Calculated properties

When monoclinic C14H19NO3 (space group P21, monoclinic) is calculated with r²SCAN+rVV10, the H–O nearest-neighbor distance is 0.98 Å, the C–H nearest-neighbor distance is 1.08 Å, the C–O nearest-neighbor distance is 1.24 Å, the C–N nearest-neighbor distance is 1.34 Å and the dNN(C–C) is 1.39 Å.

When tetragonal ZnO (space group P42/mnm, tetragonal) is calculated with DFT (r2SCAN), the Zn–O nearest-neighbor distance is 1.94 Å.

When orthorhombic MoCoIr2 (space group Cmcm, orthorhombic) is calculated with DFT (r2SCAN), the Mo–Ir nearest-neighbor distance is 2.61 Å and the Co–Ir nearest-neighbor distance is 2.63 Å.

We ran DFT (r2SCAN) on Pd6PtSi (space group R-3) and found that its Pd–Si nearest-neighbor distance is 2.29 Å and its Pd–Pt nearest-neighbor distance is 2.77 Å.

We ran DFT (r2SCAN) on hexagonal K3LuGe2O7 (space group P63/mmc, hexagonal) and found that its Ge–O nearest-neighbor distance is 1.74 Å, its Lu–O nearest-neighbor distance is 2.20 Å and its K–O nearest-neighbor distance is 2.88 Å.

When orthorhombic Ag2CrO4 (space group Fddd, orthorhombic) is calculated with DFT (r2SCAN), the Cr–O nearest-neighbor distance is 1.66 Å and the Ag–O nearest-neighbor distance is 2.20 Å.

When triclinic C24H12Br2F8N6O2 (space group P-1, triclinic) is calculated with r²SCAN+rVV10, the C–Br nearest-neighbor distance is 1.87 Å.

When trigonal HfTiCSb (space group P-3m1, trigonal) is calculated with DFT (r2SCAN), the Ti–C nearest-neighbor distance is 2.20 Å, the Hf–C nearest-neighbor distance is 2.28 Å and the Ti–Sb nearest-neighbor distance is 2.87 Å.

We ran r²SCAN+rVV10 on monoclinic Ca5PbSe6 (space group C2/m, monoclinic) and found that its Ca–Se nearest-neighbor distance is 2.92 Å and its Pb–Se nearest-neighbor distance is 3.04 Å.

When orthorhombic Pb2OICl (space group Cmme, orthorhombic) is calculated with r²SCAN+rVV10, the Pb–O nearest-neighbor distance is 2.36 Å, the Pb–Cl nearest-neighbor distance is 2.92 Å and the Pb–I nearest-neighbor distance is 3.42 Å.

When orthorhombic SrFeOSe (space group Cmc21, orthorhombic) is calculated with DFT (r2SCAN), the Fe–O nearest-neighbor distance is 1.89 Å, the Sr–O nearest-neighbor distance is 2.48 Å and the Fe–Se nearest-neighbor distance is 2.59 Å.

We ran r²SCAN+rVV10 on triclinic C17H14Cu2I2NP (space group P-1, triclinic) and found that its H–C nearest-neighbor distance is 1.08 Å, its N–C nearest-neighbor distance is 1.34 Å, its dNN(C–C) is 1.38 Å, its C–P nearest-neighbor distance is 1.82 Å, its N–Cu nearest-neighbor distance is 1.96 Å and its Cu–P nearest-neighbor distance is 2.20 Å.

We ran DFT (r2SCAN) on tetragonal NbVW (space group P4/nmm, tetragonal) and found that its V–W nearest-neighbor distance is 2.66 Å and its Nb–W nearest-neighbor distance is 2.77 Å.

When monoclinic K3Sc2HfTe6 (space group C2/m, monoclinic) is calculated with r²SCAN+rVV10, the Hf–Te nearest-neighbor distance is 2.92 Å, the Sc–Te nearest-neighbor distance is 2.95 Å and the K–Te nearest-neighbor distance is 3.43 Å.

We ran r²SCAN+rVV10 on monoclinic CaCeAg2Cl8 (space group P2/m, monoclinic) and found that its Ag–Cl nearest-neighbor distance is 2.63 Å, its Ce–Cl nearest-neighbor distance is 2.63 Å and its Ca–Cl nearest-neighbor distance is 2.64 Å.

We ran r²SCAN+rVV10 on monoclinic P2Se (space group Cm, monoclinic) and found that its dNN(P–P) is 2.23 Å and its P–Se nearest-neighbor distance is 2.30 Å.

We ran DFT (r2SCAN) on tetragonal WIr5Al4 (space group P4/mmm, tetragonal) and found that its Ir–Al nearest-neighbor distance is 2.56 Å and its W–Ir nearest-neighbor distance is 2.78 Å.

We ran r²SCAN+rVV10 on orthorhombic C10H6O4 (space group Fdd2, orthorhombic) and found that its C–H nearest-neighbor distance is 1.08 Å and its C–O nearest-neighbor distance is 1.23 Å.

We ran DFT (r2SCAN) on monoclinic Ca4AuIn (space group C2/c, monoclinic) and found that its Ca–Au nearest-neighbor distance is 3.05 Å and its Ca–In nearest-neighbor distance is 3.27 Å.

When RbK2Br3 (space group Immm) is calculated with r²SCAN+rVV10, the K–Br nearest-neighbor distance is 3.26 Å and the Rb–Br nearest-neighbor distance is 3.33 Å.

When orthorhombic RbCuThS3 (space group Cmcm, orthorhombic) is calculated with r²SCAN+rVV10, the Cu–S nearest-neighbor distance is 2.32 Å, the Th–S nearest-neighbor distance is 2.77 Å and the Rb–S nearest-neighbor distance is 3.32 Å.

When triclinic Tl2Al2O(PO4)2 (space group P-1, triclinic) is calculated with DFT (r2SCAN), the P–O nearest-neighbor distance is 1.51 Å, the Al–O nearest-neighbor distance is 1.69 Å and the Tl–O nearest-neighbor distance is 2.59 Å.

We ran DFT (r2SCAN) on tetragonal ScHfFeRu (space group P4mm, tetragonal) and found that its Hf–Fe nearest-neighbor distance is 2.75 Å, its Hf–Ru nearest-neighbor distance is 2.75 Å and its Sc–Ru nearest-neighbor distance is 2.80 Å.

When ThCoSn (space group P-62m) is calculated with DFT (r2SCAN), the Co–Sn nearest-neighbor distance is 2.72 Å and the Th–Co nearest-neighbor distance is 3.00 Å.